Calculated properties

We ran r2SCAN meta-GGA on Ca2MnCu3As4 (space group P-4m2, No. 115) and found that its energy above the convex hull is 29 meV atom⁻¹, its E_coh per atom is 3.70 eV/atom, its DOS at the Fermi level is 0.13 per eV per atom, its band-structure Sommerfeld coefficient γ_band is 3.0 mJ/(mol K²) and its theoretical density is 5.72 g/cm³.

When YbAu2Si2 (space group I4/mmm, No. 139) is calculated with r2SCAN meta-GGA, the energy above the convex hull is 0.0 meV atom⁻¹, the E_coh per atom is 4.19 eV/atom, the DOS at the Fermi level is 0.41 per eV per atom, the band-structure Sommerfeld coefficient γ_band is 4.85 mJ/(mol K²), the theoretical density is 11.21 g/cm³ and the formation energy with SOC is -0.577 eV/atom.

We ran r2SCAN meta-GGA on YPtCuIn (space group F-43m) and found that its energy above the convex hull is 154 meV atom⁻¹, its E_coh per atom is 4.71 eV/atom, its DOS at the Fermi level is 0.48 per eV per atom, its band-structure Sommerfeld coefficient γ_band is 4.56 mJ/(mol K²), its theoretical density is 10.22 g/cm³ and its formation energy with SOC is -0.674 eV/atom.

In experiments on YSb (Fm-3m), the cohesive energy is 911 kJ/mol (heats of formation), the density is 5.97 g/cm³ (cubic) and the formation enthalpy is -53 kcal/mol (NaCl type). We ran r2SCAN+rVV10 on rock-salt YSb (space group Fm-3m) and found that its energy above the convex hull is 0.0 meV atom⁻¹, its E_coh per atom is 4.97 eV/atom, its DOS at the Fermi level is 0.11 per eV per atom, its band-structure Sommerfeld coefficient γ_band is 0.52 mJ/(mol K²), its theoretical density is 5.92 g/cm³ and its formation energy with SOC is -1.408 eV/atom.